DFT results

We ran r²SCAN+rVV10 on triclinic C12H11Br2NO2 (P-1, #2) and found that its elastic constant C45 is 1.6 GPa, its elastic constant C46 is -0.9 GPa and its elastic constant C56 is -1.0 GPa.
We ran r²SCAN + spin-orbit coupling on monoclinic LaPSe4 (P21/m, #11) and found that its hole-band spin splitting is 0.00 meV, its k-linear spin-splitting coefficient of the valence band is 0.00 eV Å, its CB spin splitting is 0.00 meV and its spin-splitting strength α in the conduction band is 0.00 eV Å.
When trigonal Sc2AuGe3 (P3m1, #156) is calculated with r²SCAN, the calculated electronic band gap is 0.0 eV.
When BaCaAu2Ge2 (P-3m1) is calculated with r²SCAN (remark: metallic, and in good metals electrons carry most of the heat), the B/G ratio is 1.88, the longitudinal speed of sound is 3.60 km s⁻¹, the transverse wave speed c_T is 2.01 km s⁻¹, the average acoustic velocity is 2.23 km s⁻¹, the θ_D is 230 K and the glass limit of κ_lat is 0.51 W/mK.
When Ir7Pt (Fmm2) (+1.5% uniaxial strain along [001]) is calculated with PET-OMAD-S (machine-learned potential), the mean atomic volume is 14 Å^3/atom.
We ran r²SCAN+D3(BJ) on HfZrSeTe3 (Cm) and found that its N(E) within ~0.4 eV of E_F is 0.176 states/eV per atom.
When trigonal HfN2O6F2 (P-3m1, #164) is calculated with rVV10, the lowest ω_opt(Γ) (< 0 if imaginary) is -103.2 cm^-1.
We ran r²SCAN + spin-orbit coupling on MnVF4 (Cmmm) and found that its magnetocrystalline anisotropy coefficient is 0.23 MJ/m³, its E_MAE is 0.055 meV per magnetic atom, its magnetocrystalline anisotropy field μ₀H_A is 1.9 T, its magnetic hardness parameter κ is 1.77, its theoretical limit of the magnetic energy product (BH)_max is 18 kJ/m³ and its spin magnetization is 0.30 T.
When MgHf2ZrRh4 (R-3m) is calculated with r²SCAN, the plasma energy is 4.78 eV, the Fermi velocity v_F (rms) is 4.47 ×10⁵ m/s, the resistivity–mean free path product (ρλ) is 10.3 ×10⁻¹⁶ Ω m², the ω_p,min is 4.67 eV, the plasma frequency along the direction where it is highest is 4.83 eV and the ρλ along the most favorable axis is 10.3 ×10⁻¹⁶ Ω m².
We ran r²SCAN with HSE06 band edges on Pt3Fe on top of Al2O3 (remark: a learned potential made the glass; doubtful) and found that its Schottky barrier Φ_p is 3.24 eV.
When monoclinic bismuth iron molybdate (C2/c, #15) is calculated with r²SCAN+U, the elastic constant C44 is 36.1 GPa, the elastic constant C55 is 28.3 GPa, the elastic constant C66 is 36.4 GPa, the elastic constant C15 is -15.1 GPa, the elastic constant C25 is 3.0 GPa and the elastic constant C35 is 7.0 GPa.
We ran r²SCAN on orthorhombic Fe3Pt2Ga (Immm, #71) and found that its maximum local moment m_max is 3.16 Bohr magnetons, its saturation magnetisation μ_0M_s is 1.32 T, its magnitude of the spin polarisation P at the Fermi energy is 35 % and its magnetic energy difference ΔE = E_other − E_FM (lowest-energy other order) is 35 meV per magnetic atom.
When TaCoP2 (Pnma) is calculated with r²SCAN, the CIELAB lightness L* is 74, the CIE a* is -1, the CIELAB b* (+ yellow, − blue) is 1 and the CIELAB chroma C* is 2.
We ran r²SCAN on a monoclinic Sr2Sn(OH)8(010) slab (P21/c, #14) (top layer H, then O, from the bulk band edges) and found that its E_vac − E_CBM is 1.4 eV.
When C14H17NO2 (P21) is calculated with r²SCAN+rVV10, the 2p-projected electron count per N site in the occupied bands is 3.5 and the normalized first moment of the occupied N 2p projected density of states about the VBM is -4.79 eV.
When orthorhombic AgBiS (Pnma, #62) is calculated with r²SCAN+rVV10, the theoretical density is 6.99 g cm⁻³, the energy relative to competing phases is 175 meV per atom and the energy of cohesion is 3.01 eV atom⁻¹.
When monoclinic ordered Mg0.25Cd0.75S0.25Te0.75 (Pm, #6) is calculated with HSE, the mean atomic volume is 32 Å^3/atom.
We ran r²SCAN on monoclinic ScHf2NbN4 (P2/m, #10) and found that its modulus of elasticity in shear is 166 GPa, its E is 413 GPa, its ν is 0.24, its theoretical density is 10.1 g cm⁻³, its modulus of hydrostatic compression is 268 GPa and its universal anisotropy is 0.37.
When the (001) surface of BaHfS3 (Pnma) (ending in 2 S over S, from the bulk band edges) is calculated with r²SCAN, the surface ionization potential (IP) is 6.3 eV.
We ran SevenNet-l3i5+D3(BJ) (machine-learned potential) on orthorhombic calcium indate (Cmcm, #63) (+0.5% (100) biaxial strain) (remark: without LO-TO splitting) and found that its top zone-centre optical mode is 599 cm^-1.
When LaY4Au5 (P4/mmm) is calculated with r²SCAN, the average La Bader charge is 1.41 e, the average Y Bader charge is 1.74 e and the average Au Bader charge is -1.68 e.
When CaHg2Zn2S5 (R3m) is calculated with DSH, the calculated direct band gap is 2.160 eV.
We ran HSE on monoclinic FrTaBr6 (C2/c, #15) and found that its calculated electronic band gap is 3.0 eV.
When tetragonal Fr2SrV4O12 (P4/mmm, #123) (temperature: 300 K) is calculated with r²SCAN+U, the size of cubic forces relative to harmonic forces in per cent for classical thermal motion is 15.